Computed values

Q: What does r2SCAN+D3(BJ)-ATM give for Cu2CdSiS4 [Pmn21] (at 7.5 GPa)?
A: The average electronic part of the relative permittivity is 6.835 and the directionally averaged long-wavelength refractive index is 2.614.

Task: estimate the r2SCAN+D3(BJ)-ATM result for Rb₂NaInI₄ [P2/m] (-1.5% biaxial strain in the (100) plane).
Answer: average electronic part of the relative permittivity 3.431 and directionally averaged long-wavelength refractive index 1.852

Task: estimate the PBEsol result for LiNa₂AgI₄ [I4̄2m].
Answer: average electronic part of the relative permittivity 3.321, directionally averaged long-wavelength refractive index 1.823 and refractive index difference n_e − n_o -0.037

Q: What does PBEsol give for Rb₂AgRhF₆ [Fm3̄m] (on the lattice of Cs2AgRhF6) (remark: doubtful)?
A: The average electronic part of the relative permittivity is 3.336 and the directionally averaged long-wavelength refractive index is 1.826.

Q: What does r2SCAN+D3(BJ) give for Mg₂ZrO₄ [Pbam]?
A: The average electronic part of the relative permittivity is 3.560 and the directionally averaged long-wavelength refractive index is 1.887.

Task: estimate the r2SCAN result for MgInAlS₄ [I4̄].
Answer: average electronic part of the relative permittivity 4.466, directionally averaged long-wavelength refractive index 2.113 and refractive index difference n_e − n_o 0.025

Task: estimate the r2SCAN+D4 result for two-layer pseudowollastonite (calcium metasilicate) (+1% biaxial strain in the (001) plane).
Answer: average electronic part of the relative permittivity 2.704 and directionally averaged long-wavelength refractive index 1.644
In the lab, unstrained CaSiO3 (pseudowollastonite, C2/c) shows a refractive index of 1.611 (at 589 nm).

Task: estimate the r2SCAN result for Sr₃Al₂As₃P [C2].
Answer: average electronic part of the relative permittivity 7.797 and directionally averaged long-wavelength refractive index 2.792

Q: What does PBEsol give for RbBeSb [P-6m2] (remark: doubtful)?
A: The average electronic part of the relative permittivity is 7.859 and the directionally averaged long-wavelength refractive index is 2.803.

Q: What does r2SCAN give for Pt4SnSi3S4 [P1]?
A: The average electronic part of the relative permittivity is 14.45 and the directionally averaged long-wavelength refractive index is 3.802.

Q: What does PBEsol give for H₄MgCdO₄ [P1]?
A: The average electronic part of the relative permittivity is 3.189 and the directionally averaged long-wavelength refractive index is 1.786.

Q: What does AK13 give for scandium niobate [I4₁/a]?
A: The average electronic part of the relative permittivity is 5.284, the directionally averaged long-wavelength refractive index is 2.299 and the refractive index difference n_e − n_o is -0.134.

Task: estimate the PBEsol result for Cs₂TaOBrCl₄ [I4mm].
Answer: average electronic part of the relative permittivity 3.012, directionally averaged long-wavelength refractive index 1.736 and refractive index difference n_e − n_o -0.043

Q: What does PBEsol give for Al₄SiGe₃P₄ [Cm] (remark: doubtful)?
A: The average electronic part of the relative permittivity is 11.11 and the directionally averaged long-wavelength refractive index is 3.333.

Q: What does PBEsol give for SrAg₂SiS₃Se [P1] (remark: doubtful)?
A: The average electronic part of the relative permittivity is 7.268 and the directionally averaged long-wavelength refractive index is 2.696.

Task: estimate the PBEsol result for Ga₂SiTe [I4̄2d] (-2% uniaxial strain along [001]) (remark: doubtful).
Answer: average electronic part of the relative permittivity 14.52 and directionally averaged long-wavelength refractive index 3.811

Task: estimate the r2SCAN result for In₂GaAl₂N₅ [Cm].
Answer: average electronic part of the relative permittivity 5.628 and directionally averaged long-wavelength refractive index 2.372

Task: estimate the r2SCAN+D4 result for rubidium dichloroiodide [P6₃/mmc].
Answer: average electronic part of the relative permittivity 2.443, directionally averaged long-wavelength refractive index 1.563 and refractive index difference n_e − n_o 0.423